According to PET-MAD-S 1.6+D3(BJ) (machine-learned potential), orthorhombic Sb2Se3 in No. 62 has a volume of the unit cell (Z = 4) of 557.5 Å³ and a volume per atom of 27.88 Å³.
According to DFT-r2SCAN, Cu3In in Immm has a cell volume (8 atoms) of 110.6 Å³.
At the DFT-r2SCAN level, BeGa2I4 in P21 shows a volume of the unit cell of 502.5 Å³, a number of atoms in the cell of 14 and a volume per atom of 35.89 Å³.
At the DFT-HSE06 level, trigonal Bi2LaLi3 in No. 164 shows a unit cell volume of 145.6 Å³, a number of formula units Z of 1 and a volume per atom of 24.26 Å³.
According to PET-OMAD-S (machine-learned potential), monoclinic AuAgPt3 in No. 8 has a cell volume (Z = 6) of 468.1 Å³ and a volume per atom of 15.60 Å³.
According to DFT-r2SCAN, monoclinic Hf3Ca5Ge6SiTeO28 in No. 6 has a volume of the unit cell of 472.6 Å³ and a number of formula units Z of 1.
According to DFT-r2SCAN, orthorhombic In3Sb in No. 25 has a cell volume V of 111.3 Å³ and a number of formula units Z of 1.
At the DFT-PBE level, CdHgS2 in P3m1 shows a cell volume V (4 atoms) of 105.9 Å³.
At the DFT-r2SCAN level, tetragonal RuHfSr2O6 in No. 87 shows a conventional cell volume (20 atoms) of 257.6 Å³.
According to DFT-HSE06, V2MoAl in Immm (remark: doubtful: it relaxed to a cell whose proportions differ from the given one's by over 8%) has a volume of the unit cell (Z = 2) of 112.0 Å³ and a volume per atom of 14.00 Å³.
According to DFT-r2SCAN, tetragonal Co7Sm5BH9 in No. 129 has a unit-cell volume (Z = 2) of 544.3 Å³.
According to DFT-PBE, hexagonal Fe9SrAs3P2 in No. 194 has a unit cell volume (30 atoms) of 423.6 Å³ and a volume per atom of 14.12 Å³.